Computed values

crystal, space group, experiment, method, bulk elastic modulus [GPa]
SrSn2Br6·5H2O, C2/c, -, r2SCAN+rVV10, 19
double perovskite Sr2CdTeO6, -, -, DFT-r2SCAN, 129
Ti3NiRh2, P4/mmm, -, PET-OMat-S (machine-learned potential), 174
Ca4ScGaAl2O10, P2_1/c, -, DFT-PBEsol, 133
Ba3Ge2Si2, Immm, -, PET-OMat-S (machine-learned potential), 32
CaAu7Zn5, Imm2, -, DFT-r2SCAN, 112
MgTiTeO6, P312, -, DFT-HSE06, 128
ZrCoZn4, Pmma, -, DFT-r2SCAN, 116
Ba4OBr6, P63mc, -, r2SCAN+rVV10, 31
BaSr2Zn9, R-3m, -, DFT-r2SCAN, 48
Zr6PdZn, I4/mmm, -, DFT-r2SCAN, 108
MgAg2ZnAl, P3m1, -, DFT-r2SCAN, 80
Ti2FeNiIr2Ga2, P-4m2, -, DFT-r2SCAN, 199
Ag2ZnGeS2Te2, Fmm2, -, PET-OMAD-S (machine-learned potential), 55
Ni3In2Sb, P3m1, -, DFT-r2SCAN, 119
In4Bi3, R-3, -, r2SCAN+rVV10, 42
RuS2, Pnnm, -, DFT-r2SCAN, 172
Au5Zn4Si, P4/mmm, -, DFT-PBEsol, 137
BaSrAg2S2F2, P4mm, -, DFT-r2SCAN, 61
Co2GeAs, P-6m2, -, DFT-r2SCAN, 153
HfZrZnIn, P4mm, -, HSE03, 103
CdAs2, Aea2, -, r2SCAN+rVV10, 53
C13H8Br3CuN2O, Pc, -, r2SCAN+rVV10, 16
Sc5Ni4Al, P4/mmm, -, DFT-r2SCAN, 107
ErNi4P2, P42/mnm, -, DFT-r2SCAN, 187
BaLaAu2Zn2, P-3m1, -, DFT-r2SCAN, 56
Sr2CaMg6Sb6, P-31m, -, PET-OMat-S (machine-learned potential), 37
Ca3Rh8B6, Fmmm, -, DFT-r2SCAN, 183
La2SnBi6, C2/m, -, r2SCAN+rVV10, 41
Ca3LaMn4O12, Pm, -, r2SCAN+U, 183
Sb, Imm2, "Sb (trigonal, R-3m): bulk modulus = 42 GPa", r2SCAN+rVV10, 24
AuAgCu2, P4/mmm, -, EAM (force field), 126